Computed values

## HfGe2 (space group Cmcm)
r2SCAN meta-GGA results
mean on site force constant (Hf): 170 N/m
mean on site force constant (Ge): 135 N/m

## SrP3(100) surface (space group C2/m), top layer P, then 2 P
r2SCAN meta-GGA results
tensile surface stress averaged over directions: 1.7 N/m

## RuIr3O8(101) surface (space group Immm), top layer half a plane of Ru, then O
r2SCAN meta-GGA results
outer atoms move out from slab middle (Ru): -0.27 Å

## YMgPd2Ga2 (space group P-3m1)
r2SCAN meta-GGA results
remark: metallic, and in good metals electrons carry most of the heat
bulk over shear modulus: 2.95
longitudinal sound speed: 4.51 km/s
transverse sound speed: 2.18 km/s
mean sound speed: 2.45 km/s
Debye temperature: 277 K
minimum lattice thermal conductivity: 0.71 W/(m K)